First-principles data

compound, functional, remark, result
"KxAg1−xTaO3 (x = 0.5)/KNbO3 heterostructure, coherently strained to (001)-oriented SrTiO3", a dielectric-dependent hybrid + SOC, this method failed a lab check: barrier for electrons, conduction-band edge of KNbO3 above that of K0.5Ag0.5TaO3 -0.795 eV
"InP/In0.8125Ga0.1875As0.3125P0.6875 heterostructure, coherently strained to (001)-oriented InP", HSE06 + SOC, -, conduction-band edge of In0.8125Ga0.1875As0.3125P0.6875 above that of InP -0.115 eV; valence-band edge of InP above that of In0.8125Ga0.1875As0.3125P0.6875 -0.172 eV; calculated band gap of InP 1.384 eV; calculated band gap of In0.8125Ga0.1875As0.3125P0.6875 1.097 eV